First-principles data

crystal & symmetry & case & functional & remark & result \\
\hline
Al3PSb2 & P3m1 & - & DFT (r2SCAN) & - & softest optical mode frequency at q = 0 (negative if unstable) 38.88 cm^-1; lattice thermal conductivity (κ_xx + κ_yy + κ_zz)/3 at 300 K 24.87 W m⁻¹ K⁻¹; lattice thermal conductivity perpendicular to the c axis at 300 K 28.56 W m⁻¹ K⁻¹; lattice thermal conductivity (κ_xx + κ_yy + κ_zz)/3 at 300 K with one isotope per element 25.35 W m⁻¹ K⁻¹ \\
LaYGa2In2 & P-3m1 & - & DFT (PBEsol) & - & softest optical mode frequency at q = 0 (negative if unstable) 48.97 cm^-1 \\
Cd4HgS3Te2 & R3m & +6.75% shear strain between [11-20] and [1-100] & PET-OMat-S (machine-learned potential) & - & softest optical mode frequency at q = 0 (negative if unstable) 19.41 cm^-1 \\
Au2AgZn & P4/mmm & - & hybrid DFT (HSE06) & - & softest optical mode frequency at q = 0 (negative if unstable) 61.80 cm^-1 \\
SrBiS2Cl & C2/m & - & DFT (r2SCAN) & - & softest optical mode frequency at q = 0 (negative if unstable) 21.41 cm^-1; average electronic part of the relative permittivity 5.034; static refractive index n(0) averaged over directions 2.244 \\
Zn5S2Se2Te & R3m & - & DFT (r2SCAN) & - & softest optical mode frequency at q = 0 (negative if unstable) 36.28 cm^-1 \\
MgCoSn2O6 & R3 & - & SevenNet-l3i5 (machine-learned potential) & - & softest optical mode frequency at q = 0 (negative if unstable) 121.5 cm^-1 \\
Ti6GaN & R-3 & - & MACE-MPA-0 (machine-learned potential) & - & softest optical mode frequency at q = 0 (negative if unstable) 94.28 cm^-1 \\
MgAg2SnTe4 & I-4 & -2.4% uniaxial strain along [100] & DFT (PBEsol) & - & softest optical mode frequency at q = 0 (negative if unstable) 27.52 cm^-1 \\
ordered Hf0.2Ti0.8S2 & C2/m & -0.8% biaxial strain in the (001) plane & r2SCAN+rVV10 & - & softest optical mode frequency at q = 0 (negative if unstable) -42.74 cm^-1 \\
Al3W2Mo & P2/m & - & DFT (r2SCAN) & - & softest optical mode frequency at q = 0 (negative if unstable) 68.51 cm^-1 \\
silver iodide (AgI) & Cmme & - & r2SCAN+D3(BJ) & doubtful: it relaxed to a cell whose proportions differ from the given one's by over 8% & softest optical mode frequency at q = 0 (negative if unstable) -32.70 cm^-1 \\